With HSE06 hybrid DFT, we obtain for FeIBr [P-1] a calculated least direct gap of 3.12 eV and a calculated band gap with spin-orbit coupling of 3.05 eV.
Calculations on ZnNaRbBr$_4$ [P2$_1$/m] with HSE06 hybrid DFT yield a calculated least direct gap of 4.89 eV and a calculated band gap with spin-orbit coupling of 4.81 eV.
Calculations on Co$_2$Ba$_2$ClF$_7$ [P2$_1$/m] with HSE06 hybrid DFT yield a calculated least direct gap of 5.01 eV.
Calculations on SnK$_2$Te$_3$ [Cmce] with HSE06 hybrid DFT yield a calculated least direct gap of 1.65 eV, a calculated band gap with spin-orbit coupling of 1.47 eV and a calculated least direct gap with spin-orbit coupling of 1.47 eV.
Experimentally, HgO (Pnma) has a band gap of 2.2 eV. With HSE06 hybrid DFT, we obtain for montroydite (HgO) [Pnma] a calculated least direct gap of 2.86 eV, a calculated band gap with spin-orbit coupling of 2.37 eV and a calculated least direct gap with spin-orbit coupling of 2.84 eV.
With HSE06 hybrid DFT, we obtain for C$_{18}$H$_{12}$Dy$_2$O$_{14}$ [P-1] (remark: 4f levels left out) a calculated least direct gap of 4.32 eV.
With HSE06 hybrid DFT, we obtain for CuCaLi$_3$N$_2$ [Imma] a calculated least direct gap of 1.32 eV.
Calculations on HgLi$_4$As$_2$ [R-3m] with r2SCAN meta-GGA yield a calculated least direct gap of 1.37 eV and a calculated band gap with spin-orbit coupling of 0.65 eV.
Calculations on CaTeO4 [P21/c] with HSE06 hybrid DFT yield a calculated least direct gap of 3.68 eV, a calculated band gap with spin-orbit coupling of 3.51 eV and a calculated least direct gap with spin-orbit coupling of 3.68 eV.
Calculations on MgTl$_2$RbF$_5$ [Immm] with HSE06 hybrid DFT yield a calculated least direct gap of 4.69 eV, a calculated band gap with spin-orbit coupling of 4.44 eV and a calculated least direct gap with spin-orbit coupling of 4.54 eV.
Calculations on C12H20S6 [I41/a] with HSE06 hybrid DFT yield a calculated least direct gap of 4.72 eV and a calculated band gap with spin-orbit coupling of 4.65 eV.
With HSE06 hybrid DFT, we obtain for Hf2SnO6 [Pbcn] a calculated least direct gap of 5.70 eV, a calculated band gap with spin-orbit coupling of 5.70 eV, a density of 8.69 g/cm³ and an energy above competing phases of 26 meV/atom.